Computed values

* ordered VW0.25Mo0.75 (Pmmm): DFT (r2SCAN) elastic tensor component C11 394 GPa, elastic tensor component C12 164 GPa, elastic tensor component C13 164 GPa, elastic tensor component C22 327 GPa, elastic tensor component C23 237 GPa, elastic tensor component C33 329 GPa
* Pt5SnSi (P4/mmm): DFT (r2SCAN) elastic tensor component C11 309 GPa, elastic tensor component C12 212 GPa, elastic tensor component C13 163 GPa, elastic tensor component C33 325 GPa, elastic tensor component C44 68.9 GPa, elastic tensor component C66 127 GPa
* Ag4Hg3Sn2Se9 (P1): r2SCAN+rVV10 elastic tensor component C11 58.2 GPa, elastic tensor component C12 25.6 GPa, elastic tensor component C13 26.6 GPa, elastic tensor component C22 45.8 GPa, elastic tensor component C23 26.8 GPa, elastic tensor component C33 58.7 GPa
* ordered Ta0.5Nb0.5PdB (Amm2): DFT (r2SCAN) elastic tensor component C11 385 GPa, elastic tensor component C12 218 GPa, elastic tensor component C13 178 GPa, elastic tensor component C22 342 GPa, elastic tensor component C23 201 GPa, elastic tensor component C33 330 GPa
* Sr3Si2As4 (C2/c): r2SCAN+rVV10 elastic tensor component C11 93.8 GPa, elastic tensor component C12 40.2 GPa, elastic tensor component C13 16.3 GPa, elastic tensor component C22 94.2 GPa, elastic tensor component C23 14.5 GPa, elastic tensor component C33 107 GPa
* W2OsB2 (Pnnm): DFT (r2SCAN) elastic tensor component C44 244 GPa, elastic tensor component C55 242 GPa, elastic tensor component C66 95.7 GPa
* Y6SbAs2P3 (C2/m): DFT (r2SCAN) elastic tensor component C46 -8.7 GPa
* Bi2MnFeO6 (P1): r2SCAN+U elastic tensor component C45 -0.5 GPa, elastic tensor component C46 3.0 GPa, elastic tensor component C56 5.6 GPa